Simulation summary

* K2O6TaV (space group P4mm): MACE-MPA-0 (machine-learned potential) unit cell volume 154.6 Å³, number of formula units Z 1, volume per atom 15.46 Å³
* 1T-HfS2 (space group P-3m1): PBE+D3(BJ) unit cell volume 64.86 Å³, number of formula units Z 1
* LiCa3OsO6 (space group R-3c): MS2 unit cell volume (hexagonal axes) 792.0 Å³, number of atoms in the cell 66, volume per atom 12.00 Å³
* VAu3 (space group Pm-3m): MACE-MPA-0 (machine-learned potential) unit cell volume (Z = 1) 70.44 Å³
* La2HPO2 (space group Cm): r2SCAN+D4 unit cell volume 208.4 Å³, number of formula units Z 2
* Hg3Rb2S4 (space group Ibam): r2SCAN unit cell volume 1016 Å³, number of atoms in the cell 36, volume per atom 28.22 Å³
* Pt2Au4Al (space group I4/mmm): r2SCAN unit cell volume 227.6 Å³, number of formula units Z 2, volume per atom 16.26 Å³
* LaYCu2Se4 (space group P-3m1): SevenNet-0 (machine-learned potential) unit cell volume (8 atoms) 247.0 Å³
* CaSn8 (space group P-3m1): r2SCAN unit cell volume 304.1 Å³, number of atoms in the cell 9
* AgScSe2 (space group P-42_1m): PBEsol unit cell volume (Z = 2) 167.3 Å³
* Sn3S4Te2 (space group P-3m1): r2SCAN+rVV10 unit cell volume 234.5 Å³, number of formula units Z 1
* InGaSe2 (space group P-6m2): PBE+D3(BJ) unit cell volume (8 atoms) 215.4 Å³, volume per atom 26.93 Å³
* Cd2Ti (space group P6_3/mmc): PBE unit cell volume (12 atoms) 246.7 Å³, volume per atom 20.55 Å³
* Lu2Fe2CoSi5 (space group Ibam): PBE unit cell volume 574.8 Å³, number of atoms in the cell 40
* chalcopyrite CuS2Tl: r2SCAN+rVV10 unit cell volume 351.0 Å³, number of atoms in the cell 16
* Ge4In3O14Y (space group R-3m): r2SCAN unit cell volume (hexagonal axes) 706.3 Å³, number of formula units Z 3, volume per atom 10.70 Å³